Computed values

triclinic C$_{15}$H$_{15}$NSe$_{2}$ in P-1, #2 by r2SCAN+rVV10 → conventional cell volume (66 atoms) 648.8 Å³
orthorhombic TbNiGe in Pnma, #62 by r2SCAN → conventional cell volume (Z = 4) 212.3 Å³
orthorhombic NiFe$_{2}$O$_{4}$ in Ima2, #46 by r2SCAN+U → conventional cell volume 301.6 Å³, number of formula units Z 4
CsBe2I5 in C2 by r2SCAN → conventional cell volume (Z = 2) 622.9 Å³, volume per atom 38.93 Å³
tetragonal Sn$_{2}$PbSi$_{5}$ in P-42m, #111 by PBEsol → conventional cell volume 204.2 Å³, number of atoms in the cell 8
tetragonal In$_{2}$Sc$_{2}$Zr in I4/mmm, #139 by PBEsol → conventional cell volume 226.4 Å³, number of atoms in the cell 10
tetragonal Hf$_{4}$Nb$_{4}$NiPd$_{3}$ in I4mm, #107 by r2SCAN → conventional cell volume (Z = 2) 426.8 Å³
A15 Cr$_{3}$Ge by SevenNet-l3i5 (machine-learned potential) → conventional cell volume (Z = 2) 96.56 Å³
orthorhombic YRu$_{2}$RhB$_{2}$ in Cmmm, #65 by r2SCAN → conventional cell volume (Z = 2) 156.7 Å³
orthorhombic Cu$_{3}$NbTe$_{2}$S$_{2}$ in Cmm2, #35 by MACE-MPA-0+D3(BJ) (machine-learned potential) → conventional cell volume (Z = 2) 359.7 Å³
vacancy-ordered double perovskite Rb$_{2}$SnBr$_{6}$ in Fm-3m, #225 by HISS → conventional cell volume (Z = 4) 1253 Å³
monoclinic In$_{6}$Se$_{3}$Te$_{2}$S in Cm, #8 by PET-OMat-S+D3(BJ) (machine-learned potential) → conventional cell volume 741.8 Å³, number of formula units Z 2
cubic TiSiO$_{4}$ in F-43m, #216 by PET-MAD-S 1.6 (machine-learned potential) → conventional cell volume (24 atoms) 489.7 Å³
ScCu2As2 in P-3m1 by r2SCAN → conventional cell volume 85.50 Å³, number of atoms in the cell 5
monoclinic Cs$_{2}$Ho$_{2}$PaS$_{6}$ in C2/m, #12 by r2SCAN+rVV10 → conventional cell volume (22 atoms) 682.9 Å³, volume per atom 31.04 Å³
rhombohedral Ag$_{2}$AlBZrO$_{6}$ in R3m, #160 by MACE-MPA-0 (machine-learned potential) → conventional cell volume (hexagonal axes) 436.3 Å³, number of formula units Z 3
tetragonal Mg$_{2}$CdZn$_{2}$S$_{5}$ in I-4m2, #119 by PBEsol → conventional cell volume 431.1 Å³, number of formula units Z 2
CsAgAuTaTe4 in Ama2 by r2SCAN → conventional cell volume 1172 Å³, number of formula units Z 4
orthorhombic KSc$_{4}$S$_{6}$ in Cmcm, #63 by r2SCAN+rVV10 → conventional cell volume (Z = 4) 909.0 Å³, volume per atom 20.66 Å³
zinc-blende AlP in F-43m by GFN1-xTB (tight binding) → conventional cell volume (8 atoms) 172.0 Å³
triclinic Zn$_{12}$AuHf$_{11}$O$_{36}$ in P1, #1 by HSE06 → conventional cell volume (Z = 1) 694.8 Å³
orthorhombic CsBrF$_{2}$ in Pnnm, #58 by PBEsol → conventional cell volume 218.7 Å³, number of formula units Z 2
orthorhombic CrOsB$_{8}$ in P2$_{1}$2$_{1}$2, #18 by PBE → conventional cell volume 157.8 Å³, number of formula units Z 2, volume per atom 7.890 Å³
cubic Os$_{4}$AlSi$_{3}$ in Im-3m, #229 by PBEsol → conventional cell volume (Z = 2) 204.0 Å³